Computed values

glassy germanium-antimony-tellurium (25 at.% Ge, 40 at.% Sb and 35 at.% Te) was studied in r2SCAN+rVV10 (remark: a learned potential made the glass; its conductivities tend to be high), where its Cahill-Pohl minimum thermal conductivity at 300 K equals 0.29 W/(m K), its Cahill-Pohl minimum thermal conductivity at high temperature equals 0.29 W/(m K), its longitudinal speed of sound equals 2.52 km/s and its transverse speed of sound equals 1.40 km/s.
ordered LaMg0.5Zn1.5In2 [P-4m2] was studied in r2SCAN, where its bulk modulus equals 63 GPa.
Cd2Mn2O7 [P-1] was studied in r2SCAN+SOC, where its magnetic anisotropy constant equals 0.064 MJ/m³ and its magnetic anisotropy energy equals 0.027 meV per magnetic atom.
A vacant Se site in CsErZnSe3 [Cmcm] (on the 8f position with (x, y, z) = (0, 0.38, 0.56)) was studied in r2SCAN+rVV10 with HSE06 band edges (remark: further charges may be stable), where its emission width at 300 K (electron capture at charge +1) equals 0.48 eV.
Within r2SCAN+rVV10, Ag2IrF8 [C2/m] (remark: has imaginary modes; without LO-TO splitting) is found to have a top optical phonon of 616 cm-1.
Within r2SCAN, Li2Ca2P6O18·8H2O [P-1] is found to have an elastic constant (C24) of 3.4 GPa, an elastic constant (C25) of 4.5 GPa, an elastic constant (C26) of -12.8 GPa, an elastic constant (C34) of 8.3 GPa, an elastic constant (C35) of 1.1 GPa and an elastic constant (C36) of 1.6 GPa.
BaCu3Zn2 [Cmcm] was studied in r2SCAN, where its bulk modulus equals 67 GPa.
Within PBEsol, Mg3Hg2ZnS6 [P3m1] is found to have an elastic constant C13 of 45.03 GPa, an elastic constant C33 of 95.30 GPa, an elastic constant C44 of 15.74 GPa, a Poisson's ratio (Hill average) of 0.366, a longitudinal speed of sound in a polycrystal of 4.365 km/s and a transverse speed of sound in a polycrystal of 2.006 km/s.
Within r2SCAN+SOC, conduction electrons in chalcopyrite zinc silicon arsenide is found to have a highest power factor over relaxation time (300 K) of 18 ×10¹⁰ W/(m K² s), a highest power factor over relaxation time (600 K) of 62 ×10¹⁰ W/(m K² s) and a highest power factor over relaxation time (900 K) of 110 ×10¹⁰ W/(m K² s).
lithium manganese sulfate [P2_1/c] (at a temperature of 300 K) was studied in r2SCAN+U, where its frequency below which heat is carried in 100 nm grains (50%) equals 63 cm-1 and its frequency below which heat is carried in 100 nm grains (90%) equals 168 cm-1.
Hf4Nb2C3S3 [C2/c] was studied in r2SCAN, where its field gradient Vzz (Nb) equals 2.82 ×10²¹ V/m², its field gradient's asymmetry (Nb) equals 0.24, its quadrupole coupling size (Nb) equals 21.8 MHz and its highest NQR line (Nb) equals 3.62 MHz.
Within HSE06, TiPt4Al3 [I4/mmm] is found to have a volume of 14.7 Å³/atom.
Within PBEsol, ordered Sn0.5Si0.5P [I-42d] (lattice parameters set to ZnSiP2 values) (remark: without LO-TO splitting) is found to have a top optical phonon of 581 cm-1.
Sc2HfS5 [Cmcm] was studied in r2SCAN shifted to the HSE06 gap, where its calculated onset above band gap equals 0.49 eV, its onset of direct absorption at 10 per μm equals 3.02 eV, its direct absorption at 589 nm equals 0.00 per μm and its efficiency of an ideal solar cell 0.5 μm thick by direct absorption equals 7.1 %.
Within r2SCAN+rVV10 shifted to the HSE06 gap, Sr5P4 [Cmce] is found to have a calculated onset above band gap of 0.47 eV, an onset of direct absorption at 10 per μm of 2.81 eV, a direct absorption at 589 nm of 2.7 per μm and an efficiency of an ideal solar cell 0.5 μm thick by direct absorption of 17.3 %.
Within PBEsol, YScCd [I4mm] is found to have a resistivity times mean free path, ρλ (mean over directions) of 12.78 10⁻¹⁶ Ω m², a resistivity times mean free path, ρλ (in the basal plane) of 10.26 10⁻¹⁶ Ω m², a resistivity times mean free path, ρλ (along c) of 25.12 10⁻¹⁶ Ω m², a Poisson's ratio (Hill average) of 0.347, a longitudinal speed of sound in a polycrystal of 3.817 km/s and a transverse speed of sound in a polycrystal of 1.846 km/s.
Within r2SCAN, LaYAl2 [Fm-3m] is found to have a reflectance (450 nm) of 62 %, a reflectance (550 nm) of 60 %, a reflectance (633 nm) of 63 % and a reflectance (650 nm) of 64 %.
Hf substituting for Ti (site 2 of 2) in Ba2LaTi3O9 [P2/m] (1 in 6) was studied in PBEsol+DMFT, where its largest lasting moment of a d shell in the paramagnet equals 0.648 μB and its largest instantaneous moment of a d shell equals 1.382 μB.
Within r2SCAN with HSE06 band edges, Mg replacing Ga in La3GaO6 [Cmc2_1] is found to have a unpaired electrons (charge 0) of 1 and a unpaired electrons (charge -1) of 0.00.
Within r2SCAN+rVV10, tellurium [R-3m] is found to have an energy of formation of 0.07 eV/atom. In experiments on Te (amorphous), the formation enthalpy is 2.7 kcal/mol, or 0.117 eV/atom (298 K).
Within r2SCAN+rVV10 with HSE06 band edges, a hexagonal CdSe (11-20)/orthorhombic GeAsSe (001) stack is found to have a valence offset (film less substrate) of -0.0266 eV and a conduction offset (film less substrate) of -0.847 eV.
K3MnF6 [P2_1/c] was studied in r2SCAN+U, where its mean electron mass equals 15.00 m_e.
K2SrHgF8 [P2/m] was studied in r2SCAN shifted to the HSE06 gap, where its refractive index at long wavelengths equals 1.93, its electronic permittivity equals 3.73, its refractive index at 589 nm equals 1.63, its birefringence at long wavelengths equals 0.421, its birefringence at 589 nm equals 0.781 and its onset of direct absorption at 1 per μm equals 1.60 eV.
Within vdW-DF2, ordered MgSn0.5Si0.5N2 [I-4] ((001) biaxial strain, ε = -3%) is found to have a volume of 12.5 Å³/atom.